First-principles data

Th3N4 (0001) [R-3m] on top of ZnSe (111)A [F-43m]
functional: r2SCAN+rVV10
W_sep: 1.51 J/m²
minimum interfacial distance: 2.01 angstrom
interface dipole: -0.887 eV

InS (100) [Pnnm] on top of Si (110) [Fd-3m]
functional: r2SCAN+rVV10
W_sep: 1.21 J/m²
minimum interfacial distance: 2.17 angstrom
interface dipole: 0.463 eV

BaSb2O6 (10-11) [P-31m] on top of Ta3N5 (001) [Cmcm]
functional: r2SCAN+rVV10
W_sep: 2.19 J/m²
minimum interfacial distance: 2.00 angstrom
interface dipole: 0.639 eV

InP (111)B [F-43m] on top of Al2O3 (0001) [R-3c]
functional: r2SCAN+rVV10
W_sep: 1.20 J/m²
minimum interfacial distance: 2.10 angstrom
interface dipole: -0.195 eV

P213 RuSi(100) on R-3m AgScO2(01-12)
functional: r2SCAN+rVV10
W_sep: 1.77 J/m²
minimum interfacial distance: 1.77 angstrom
interface dipole: 0.614 eV

VIr3 (100) [Pm-3m] on top of YSe (100) [Fm-3m]
functional: r2SCAN+rVV10
W_sep: 2.68 J/m²
minimum interfacial distance: 2.81 angstrom
work function of VIr3 minus that of YSe: 2.61 eV

CuSbS2 (100) [Pnma] on top of Ag2BaSnSe4 (001) [I222]
functional: r2SCAN+rVV10
W_sep: 0.36 J/m²
minimum interfacial distance: 2.62 angstrom
interface dipole: 0.21 eV

AgAlTe2 (101) [I-42d] on top of CdTe (110) [F-43m]
functional: r2SCAN+rVV10
W_sep: 0.247 J/m²
minimum interfacial distance: 2.72 angstrom
interface dipole: 0.0298 eV

Fm-3m Cu(100) on Pm-3m ScF3(100)
functional: r2SCAN+rVV10
remark: this method failed a lab check: work of separation
W_sep: 0.486 J/m²

NiGe (011) [Pnma] on top of BaO2 (110) [I4/mmm]
functional: r2SCAN+rVV10
remark: this method failed a lab check: work of separation
W_sep: 1.34 J/m²

ThSe2 (100) [Pnma] on top of Ge (100) [Fd-3m]
functional: r2SCAN+rVV10
W_sep: 0.883 J/m²
minimum interfacial distance: 2.46 angstrom
interface dipole: 0.524 eV

P3121 IrGe4(10-10) on I4/mmm Pt2Si(100)
functional: r2SCAN+rVV10
W_sep: 2.56 J/m²
minimum interfacial distance: 2.44 angstrom
work function of IrGe4 minus that of Pt2Si: -0.583 eV

GaSb (110) [F-43m] on top of ZnF2 (110) [P4_2/mnm]
functional: r2SCAN+rVV10
W_sep: 0.340 J/m²
minimum interfacial distance: 2.00 angstrom
interface dipole: -0.749 eV

CdCN2 (11-20) [R-3m] on top of AlInN2 (100) [Pmc2_1] [wurtzite (11-20)]
functional: r2SCAN+rVV10
W_sep: 1.52 J/m²
minimum interfacial distance: 2.05 angstrom
interface dipole: -2.06 eV

YSi2 (10-10) [P6/mmm] on top of Ni3Ge (100) [Pm-3m]
functional: r2SCAN+rVV10
W_sep: 4.52 J/m²
minimum interfacial distance: 2.13 angstrom
work function of YSi2 minus that of Ni3Ge: -0.582 eV

LuIr2 (100) [Fd-3m] on top of TiSi (110) [Pnma]
functional: r2SCAN+rVV10
W_sep: 4.03 J/m²
minimum interfacial distance: 2.33 angstrom
work function of LuIr2 minus that of TiSi: -0.306 eV

Pm-3m PbTiO3(110) on R-3m Bi2Te3(0001)
functional: r2SCAN+rVV10
W_sep: 0.29 J/m²
minimum interfacial distance: 3.28 angstrom

MoO2 (101) [P4_2/mnm] on top of PbZrO3 (011) [Pbam]
functional: r2SCAN+rVV10
remark: this method failed a lab check: work of separation
W_sep: 1.30 J/m²

Fm-3m KBr(100) on Fm-3m NaF(100)
functional: r2SCAN+rVV10
W_sep: 0.224 J/m²
minimum interfacial distance: 2.84 angstrom
interface dipole: 0.157 eV

P-4m2 CdZnTe2(100) [zincblende (110)] on Fd-3m Si(110)
functional: r2SCAN+rVV10
W_sep: 1.32 J/m²
minimum interfacial distance: 2.32 angstrom
interface dipole: -0.629 eV

Sn (100)/NiSi (011) interface
functional: r2SCAN+rVV10
W_sep: 1.76 J/m²
interfacial spacing d: 2.04 angstrom

PtS (101) [P4_2/mmc] on top of Al2O3 (01-12) [R-3c]
functional: r2SCAN+rVV10
W_sep: 0.868 J/m²
minimum interfacial distance: 2.22 angstrom
interface dipole: 0.353 eV

MoS2 (0001) [P6_3/mmc] on top of Sr2B2O5 (001) [P2_1/c]
functional: r2SCAN+rVV10
W_sep: 0.38 J/m²
minimum interfacial distance: 2.99 angstrom
interface dipole: 0.30 eV

As2Te3 (001) [C2/m] on top of SrNb6O16 (010) [Amm2]
functional: r2SCAN+rVV10
W_sep: 0.49 J/m²
minimum interfacial distance: 1.78 angstrom
interface dipole: -0.84 eV